{"compound": "K3TeSeSCl", "space_group": "Pm", "method": "r²SCAN+rVV10", "cell volume [Å³]": 221.6, "number of formula units Z": 1}
{"compound": "bismuth yttrium indium oxide (Bi2YInO6)", "space_group": "Pc", "method": "PBEsol", "unit cell volume [Å³]": 289.8, "number of atoms in the cell": 20}
{"compound": "Mg2Al3GaO8", "space_group": "R-3m", "method": "r2SCAN", "volume of the unit cell (hexagonal axes) [Å³]": 406.1, "number of formula units Z": 3}
{"compound": "Ni2SeTe", "space_group": "P-6m2", "method": "PBE", "volume of the conventional unit cell [Å³]": 68.27, "number of formula units Z": 1}